Simulation summary

rubidium germanium iodide (P212121) / r²SCAN+rVV10 shifted to the HSE06 gap / direct optical absorption onset E_onset at 1 μm⁻¹ 2.96 eV / calculated excess of the optical onset over the energy gap 0.16 eV / direct optical absorption onset E_onset at 10 μm⁻¹ 3.43 eV / direct absorption coefficient at 589 nm 0.00 per μm / ideal solar cell efficiency for a 0.5 μm thick absorber with direct absorption only 4.7 %
Y2Fe2Ir3B4 (Fmmm) / r²SCAN / yttrium 4d density of states at the Fermi energy per eV per yttrium atom 0.56 / iron 3d density of states at the Fermi energy per eV per iron atom 0.42 / iridium 5d density of states at the Fermi energy per eV per iridium atom 0.28 / boron 2p density of states at the Fermi energy per eV per boron atom 0.16
AuScS2 (R-3m) / r²SCAN / rms thermal displacement of Au atoms parallel to c at 298 K 0.085 angstrom / Au RMS displacement ⊥ c at 298 K 0.175 angstrom / rms thermal displacement of Sc atoms parallel to c at 298 K 0.120 angstrom / Sc RMS displacement ⊥ c at 298 K 0.100 angstrom / rms thermal displacement of S atoms parallel to c at 298 K 0.084 angstrom / S RMS displacement ⊥ c at 298 K 0.110 angstrom
KGdZnSe3 (Cmcm) / r²SCAN+rVV10 / electron DOS effective mass 3.9 m0 / conduction band effective density of states N_c at 300 K 1.9e+20 cm^-3 / energy separation to the next conduction band of the same spin 0.00 eV / effective mass of holes 0.74 m0 / hole DOS effective mass 1.3 m0 / valence-band effective DOS at 300 K 3.9e+19 cm^-3
HfTi2Ru (Immm) / r²SCAN / ρ × λ (worst axis) 15.2 ×10⁻¹⁶ Ω m²
Pt3Pd5 (R-3m) / r²SCAN+SOC / near-Fermi-level density of states (DOS, window half-width ≈ 0.4 eV) 1.478 states/eV per atom
rhombohedral YOF(0001) covered by cubic CaF2(111) / r²SCAN+rVV10 / interfacial work of separation 1.23 J/m^2 / shortest interatomic distance across the interface 2.31 angstrom / interface dipole barrier -0.53 eV
Ga2AlAsSb2 (I-4m2), -2% uniaxial strain along [110] / r²SCAN / near-Fermi-level density of states (DOS, window half-width ≈ 0.2 eV) 0.355 states/eV per atom